Formula & Space group & System & Theory & d$_{max}$ from Zn to its first coordination shell [Å] & (001) out-of-plane strain [%] \\
\hline
Cd$_{3}$Hg$_{2}$ZnTe$_{6}$ & Cm & +3% equibiaxial strain in (001) & r²SCAN & 2.772 & -2.342 \\